Calculated properties

Task: estimate the DFT-r2SCAN result for C3Mo2S3Ti4 (space group C2/c).
Answer: states at the Fermi level 0.32 per eV per atom

Task: estimate the r2SCAN+rVV10 result for Ba3GaAs3 (space group Pnma).
Answer: energy above hull 42 meV/atom, cohesive energy 3.90 eV/atom and density 5.26 g/cm³
Experimentally, Ba3GaAs3 (orthorhombic) has a density of 5.17 g/cm³ (200 K, calculated from X-ray cell).

Task: estimate the r2SCAN+DMFT at 600 K with a fixed double counting, paramagnetic result for Be2MnNb (space group R-3m) (double counting: fixed, bands: r2scan, kelvin: 600).
Answer: paramagnet's gap by DMFT 0.0 eV, paramagnet's largest lasting local moment along one axis by DMFT 0.80 μB and largest instantaneous local moment along one axis by DMFT 2.11 μB

Q: What does DFT-r2SCAN give for Ag2Pd5Si3 (space group P21/m) (spin-paired calculation)?
A: The density is 9.28 g/cm³, the cohesive energy is 4.50 eV/atom and the states at Fermi level is 0.178 per eV per atom.

Task: estimate the r2SCAN+rVV10 result for C13H17ClN2O (space group P-1).
Answer: electrons per atom (filled shells, N 2p) 3.7, band centre from the valence band top (filled shells, N 2p) -5.96 eV, electrons per atom (filled shells, Cl 3p) 5.7 and band centre from the valence band top (filled shells, Cl 3p) -0.82 eV

Task: estimate the r2SCAN shifted to the HSE06 gap result for K3Ac2BiO6 (space group C2/m).
Answer: onset of direct absorption at 1 per μm 4.62 eV, calculated onset above band gap 0.00 eV, onset of direct absorption at 10 per μm 4.64 eV, direct absorption at 589 nm 0.00 per μm and efficiency of an ideal solar cell 0.5 μm thick by direct absorption 0.0 %

Q: What does r2SCAN+SOC give for AgErGe (space group P-62m) (remark: The undoped crystal's own electrons and holes change the coefficient by 10 μV/K or more up to 10²⁰ per cm³ at 300 K, up to 10²¹ at 600 K and up to 10²¹ at 900 K, and the second set's often at heavier doping and lower temperature too. Those values, of which some even have their sign reversed, hang on the overlap, and on giving electrons and holes the same relaxation time. r2SCAN can close a real gap. In the DFT code and without spin-orbit coupling, HSE06 gives these bands no gap)?
A: The undoped Seebeck coefficient with scattering by density of states (300 K) is -19 μV/K, the undoped Seebeck coefficient with scattering by density of states (600 K) is -20 μV/K and the undoped Seebeck coefficient with scattering by density of states (900 K) is -14 μV/K.

Q: What does DFT-r2SCAN give for AlIrO4 (space group Cmmm)?
A: The mean spins with what they induce (Ir) is 1.39 μB.

Task: estimate the r2SCAN+rVV10 result for La4SSbSe2 (space group Imma).
Answer: plasma frequency 3.03 eV, rms Fermi velocity 4.57 ×10⁵ m/s, resistivity times mean free path 26.3 ×10⁻¹⁶ Ω m², lowest plasma frequency 2.95 eV, highest plasma frequency 3.09 eV and resistivity times mean free path along best axis 24.7 ×10⁻¹⁶ Ω m²

Task: estimate the DFT-r2SCAN result for NiSi2V2 (space group C2/m).
Answer: states at the Fermi level 0.28 per eV per atom

Task: estimate the r2SCAN+SOC result for electron transport in BeS5Zn4 (space group I-4m2).
Answer: Seebeck coefficient at 600 K (doping 1e+18 per cm³) -402 μV/K, Seebeck coefficient at 600 K (doping 1e+19 per cm³) -212 μV/K and Seebeck coefficient at 600 K (doping 1e+20 per cm³) -77 μV/K

Q: What does DFT-r2SCAN give for S2Se4V2W (space group Cm) (same cell size and shape as WMo2S2Se4)?
A: The density of states within about 0.2 eV of the Fermi level is 0.187 states/eV per atom, the spin polarisation near the Fermi level is -13.47 % and the largest spin moment on one atom is 1.142 μB.